[r2SCAN] TaNi2Ga contact to c-BN (001): interface energy = 4.41 J/m²
[r2SCAN] VB2 on Ge(001): interface energy = 1.86 J/m²